DFT results

r²SCAN run on K3SnF9 (C2/c) finished: 3p orbital population per K atom (occupied states) = 6.0, K 3p-band center vs. VBM (occupied states) = -8.82 eV, 5s orbital population per Sn atom (occupied states) = 0.5, Sn 5s-band center vs. VBM (occupied states) = -4.85 eV, 5p orbital population per Sn atom (occupied states) = 0.7, Sn 5p-band center vs. VBM (occupied states) = -2.58 eV
r2SCAN+U run on Sn3MoF9 (Cc) finished: electron effective mass = 1.50 m_0
r²SCAN run on LiNbO3 (C2/c) finished: elastic tensor component C11 = 179 GPa, elastic tensor component C12 = 116 GPa, elastic tensor component C13 = 21.9 GPa, elastic tensor component C22 = 165 GPa, elastic tensor component C23 = 12.1 GPa, elastic tensor component C33 = 122 GPa
HSE run on Zn2PtO4 (P21/m) finished: magnetization M = 0.0 μB per atom
GW (G0W0@r2SCAN) run on HfS3 (P21/m), start: r²SCAN finished: calculated VBM–CBM gap = 2.3 eV; vs experiment: optical gap 2.8 eV (ZrSe3 type, optical absorption)
rVV10 run on ZrTeS4 (C2/m), nanosheet, 3 ML finished: cleaving energy = 0.4 J m⁻²
r²SCAN run on CeZnSbO (P4/nmm), at 300 kelvin finished: phonon frequency at 50% of cumulative κ_lat (grain size 100 nm) = 57 cm⁻¹, phonon frequency at 90% of cumulative κ_lat (grain size 100 nm) = 291 cm⁻¹
r2SCAN+rVV10 run on AsO2 (P21) finished: theoretical density = 3.87 g/cm^3, ΔE vs. competing phases = 50 meV per atom, cohesive energy per atom = 4.15 eV per atom
r²SCAN run on Li4CuBr5 (R3m) finished: cell volume per atom = 24 A^3/atom
r2SCAN+rVV10 run on P4/mmm BaNb4O6(001) on an I4/mmm Pt2Si(100) substrate finished: W_sep = 1.28 J m⁻², minimum atom–atom distance between film and substrate = 2.65 Å, contact potential difference (CPD) = -2.17 eV
r²SCAN run on CuTa2O6 (P42/mnm) finished: shortest Ta–O bond length = 1.97 Å, shortest Cu–O bond length = 2.07 Å
HSE run on MgAl2Cl8 (C2/c) finished: calculated minimum direct energy gap = 6.63 eV, calculated band gap with SOC = 6.61 eV
r2SCAN+rVV10 and HSE06 run on CaMnTe2 (P-3m1) finished: strongest IR peak position = 159 cm⁻¹, absolute infrared intensity of the most intense band = 518 km/mol, IR intensity summed over all modes = 1123 km/mol, maximum polar-mode LO frequency ω_LO = 251 cm⁻¹
r2SCAN+rVV10 run on Tl3Ce2CrSe6 (C2/m) finished: magnetization = 0.17 T, spin polarization of the density of states at the Fermi level = 100 %
HSE run on C6H12O14P2Zn (P-1) finished: calculated minimum direct energy gap = 4.74 eV, calculated band gap with SOC = 4.74 eV
r2SCAN+rVV10 run on PbThI6 (P-31c) finished: cell volume per atom = 44 A^3/atom
r²SCAN run on chalcopyrite CdSiAs2 finished: shallow-donor binding energy in the hydrogenic effective-mass approximation = 5.6 meV, effective donor Bohr radius a_D = 92.3 Å, total (electronic + ionic) dielectric constant ε_0 for screening of a point charge = 13.9
HSE run on ZnSb2O4 (P42/mbc), F replacing O, Wyckoff site 8h, x = 0.14, y = 0.4, z = 0 finished: (0/+) CTL above the VBM = 3.32 eV, (0/+) CTL below the CBM = 0.30 eV, (-/0) CTL above the VBM = 3.48 eV, (-/0) CTL below the CBM = 0.15 eV
r2SCAN+rVV10 run on AmOI (P4/nmm) finished: N(E_F) = 0.30 per eV per atom
HSE run on Ba4Bi3NiO12 (Im-3m) finished: calculated VBM–CBM gap = 0.0 eV
r²SCAN run on FeAl3Si2 (I4cm) finished: elastic tensor component C11 = 247 GPa, elastic tensor component C12 = 56.6 GPa, elastic tensor component C13 = 65.9 GPa, elastic tensor component C33 = 274 GPa, elastic tensor component C44 = 78.9 GPa, elastic tensor component C66 = 73.7 GPa
r2SCAN+rVV10 run on P4/nmm LaOF(100) on a P-4m2 AlInP2(100) [zincblende (110)] substrate finished: W_sep = 1.92 J m⁻², minimum atom–atom distance between film and substrate = 1.79 Å, dipole-induced potential shift at the interface = -3.01 eV
r²SCAN run on Fe3Co4Ni8Ga (I4/mmm), (111) surface finished: WF = 4.9 eV
HSE run on anosovite-type Ta3N5, Ge replacing Ta, 8f site, fractional coordinates 0, 0.13, 0.56 finished: (2+/3+) CTL above the VBM = 0.89 eV, (2+/3+) CTL below the CBM = 1.35 eV